First-principles data

Compound & Symmetry & Case & Method & Result \\
\hline
CsPSSe₂ & Immm & +1.6% uniaxial strain parallel to [100] & DFT-HSE06 & calculated minimum vertical band gap 2.462 eV; ΔE vs. the undeformed cell 0.493 meV per atom; stress along the uniaxial loading direction (positive for tension) 0.265 GPa \\
TiGeO₄ & I4̄m2 & n-type conduction & HSE06 with spin–orbit coupling & Seebeck coefficient at 900 K and a carrier concentration of 1e+18 cm⁻³ -708 μV K⁻¹; Seebeck coefficient at 900 K and a carrier concentration of 1e+19 cm⁻³ -510 μV K⁻¹; Seebeck coefficient at 900 K and a carrier concentration of 1e+20 cm⁻³ -312 μV K⁻¹; Seebeck coefficient at 900 K and a carrier concentration of 1e+21 cm⁻³ -120 μV K⁻¹ \\